## Al5Mn in No. 189
DFT-PBEsol results
G_Hill: 63.01 GPa
VRH-averaged elastic modulus E: 161.0 GPa
single-crystal elastic constant C11: 206.5 GPa
single-crystal elastic constant C12: 102.0 GPa
single-crystal elastic constant C13: 60.31 GPa
single-crystal elastic constant C33: 226.2 GPa

## (C2H10N2)Br2 in No. 12
r2SCAN+rVV10 results
C44: 13.3 GPa
C55: 7.6 GPa
C66: 6.4 GPa
C15: 6.4 GPa
C25: -2.6 GPa
C35: -2.4 GPa

## Fe11VY in No. 44
DFT-r2SCAN results
C11: 247 GPa
C12: 96.0 GPa
C13: 86.9 GPa
C22: 259 GPa
C23: 77.2 GPa
C33: 266 GPa

## AcRaS2(0001) slab in No. 166
DFT-r2SCAN results
surface energy σ: 0.69 J/m²

## non-crystalline SiCaON (33.4 at.% Si, 6.8 at.% Ca, 31.6 at.% O and 28.1 at.% N)
r2SCAN+rVV10 results
remark: a learned potential made the glass
dens.: 2.741 g/cm^3
Young modulus: 126.875 GPa
average coordination number of the cations: 4.315
mean bond distance: 1.868 Å
formation energy: -2.091 eV atom⁻¹

## Ba(SCN)Cl in P21/m, electrons
r2SCAN+SOC results
S (600 K, doping 1e+18 cm⁻³): -711 uV/K
S (600 K, doping 1e+19 cm⁻³): -512 uV/K
S (600 K, doping 1e+20 cm⁻³): -317 uV/K
S (600 K, doping 1e+21 cm⁻³): -137 uV/K

## Ta2K4O7 in No. 12
DFT-r2SCAN results
SOC-corrected cohesive energy: 5.50 eV atom⁻¹

## Sr2LaIrO6 in P21/c
DFT-r2SCAN results
μ0M: 0.16 T
electron spin polarisation at εF: -100 %

## AgSrAsO4 in No. 74
DFT-r2SCAN results
ΔE_hull: 90 meV/atom
cohesive energy of the solid: 4.46 eV atom⁻¹
crystallographic density Dx: 5.40 g/cm^3

## Mo2Ca3Si4O14 in No. 15
r2SCAN+U results
Mo 4d electron count per atom (filled states): 4.1
Mo 4d-band center vs. VBM (occupied states): -3.05 eV
Si 3p electron count per atom (filled states): 0.9
Si 3p-band center vs. VBM (occupied states): -6.85 eV
O 2p electron count per atom (filled states): 5.2
O 2p-band center vs. VBM (occupied states): -4.89 eV

## Rh7B3 in No. 186, neutral B vacancy defect (Vac_B), B-rich chemical potentials
DFT-r2SCAN results
formation energy: 1.58 eV

## YNi4Pt in F-43m
DFT-r2SCAN results
interband part of Im ε(ω) at a photon energy of 3 eV: 9.8
interband part of Im ε(ω) at a photon energy of 5 eV: 8.0

## In2SeS2 in No. 164
r2SCAN+SOC results
remark: The undoped crystal's own electrons and holes change the coefficient by 10 μV/K or more up to 10¹⁸ per cm³ at 600 K and up to 10²⁰ at 900 K, and the second set's often at heavier doping and lower temperature too. Those values, of which some even have their sign reversed, hang on the gap, and on giving electrons and holes the same relaxation time. r2SCAN usually makes a gap too narrow. HSE06 gives these bands a gap of 1.02 eV
intrinsic thermopower at 600 K with a scattering rate proportional to the density of states: -561 uV/K
intrinsic thermopower at 900 K with a scattering rate proportional to the density of states: -381 uV/K

## Pd2MnMg in No. 123
r2SCAN+SOC results
magnetocrystalline anisotropy energy per unit volume: -0.52 MJ/m³
magnetic anisotropy energy (MAE): -0.20 meV per magnetic atom
total spin magnetisation (μ₀M_spin): 0.89 T

## ZrHfSi2O8 in No. 82, biaxial ε∥ = +2.4%, (001) plane
DFT-r2SCAN results
lowest q = 0 optical phonon frequency ν_opt (minus sign if imaginary): 167.0 cm^-1
lattice thermal conductivity (κxx + κyy + κzz)/3 at 300 K: 10.96 W/m-K
κL (⊥ c, 300 K): 11.60 W/m-K
lattice thermal conductivity κL along c at 300 K: 9.700 W/m-K
orientation-averaged phonon thermal conductivity at 300 K for isotopically pure material: 11.06 W/m-K

## Bi10O24Se3 in No. 5, Li interstitial defect (Li_i), equilibrated with the crystal's decomposition phases
r2SCAN with HSE06 band edges results
remark: further charges may be stable
formation energy (charge +1, Fermi level at VBM): -0.90 eV